First-principles data

When undoped Cu2ZnSiS4 (orthorhombic, wurtzite-derived, Pmn21) is measured, the band gap is 2.94 eV. DFT-r2SCAN gives mercury substituting for copper in wurtzite-stannite copper zinc silicon sulfide (1-in-8 replacement) a calculated largest spacing between adjacent energy levels near the Fermi level of 0.824 eV and a calculated energy of the lowest unoccupied state relative to the highest occupied state of 0.000 eV.

GW (G0W0 from PBEsol) gives Ba substituting for Sr in Sr6TiO8 [Fm-3m] (1 in 12) a calculated largest spacing between adjacent energy levels near the Fermi level of 4.194 eV and a calculated energy of the lowest unoccupied state relative to the highest occupied state of 4.194 eV.